DFT results

AmGeF7 in #4 | r2SCAN shifted to the HSE06 gap | refractive index extrapolated to infinite wavelength 1.48 | high-frequency dielectric constant 2.19 | RI at 589 nm 1.49 | double refraction at long wavelengths 0.021 | 589 nm birefringence 0.025 | Abbe no. 54
Ta2CoRhSn2 in #6 | r2SCAN shifted to the HSE06 gap | refractive index extrapolated to infinite wavelength 4.26 | high-frequency dielectric constant 18.2 | RI at 589 nm 5.90 | double refraction at long wavelengths 0.033 | 589 nm birefringence 0.149 | absorption threshold for vertical transitions at α = 1 μm⁻¹ 1.78 eV
NaLiZn2F8 in #12 | r2SCAN shifted to the HSE06 gap | refractive index extrapolated to infinite wavelength 1.89 | high-frequency dielectric constant 3.57 | RI at 589 nm 2.42 | double refraction at long wavelengths 0.689 | 589 nm birefringence 1.397 | absorption threshold for vertical transitions at α = 1 μm⁻¹ 2.31 eV
Sm3Si6N11 in #100 | r2SCAN shifted to the HSE06 gap | refractive index extrapolated to infinite wavelength 2.17 | high-frequency dielectric constant 4.72 | RI at 589 nm 2.23 | double refraction at long wavelengths 0.051 | 589 nm birefringence 0.054 | Abbe no. 31